Na6GaGe2 (C2/m, monoclinic)
functional: r²SCAN+rVV10, from the Fermi surface
mean plasma energy ħω_p: 3.54 eV

Mg2Si2AsP3 (C2, monoclinic)
functional: HSE06
high-frequency dielectric constant ε_∞: 7.71
refractive index: 2.78
optical birefringence: 0.051
R (below E_g): 0.221
electronic dipole polarizability: 28.3 Å³ per formula unit

Ta5V5Cu2 (Pmmm, orthorhombic), 1 + 1 superlattice
functional: PET-OMAD-S (machine-learned potential)
compression modulus: 170 GPa

CaSbAsO6 (P-31c, trigonal)
functional: r2SCAN
avg. Bader charge (Ca): 1.68 e
avg. Bader charge (Sb): 3.06 e
avg. Bader charge (As): 2.86 e
avg. Bader charge (O): -1.27 e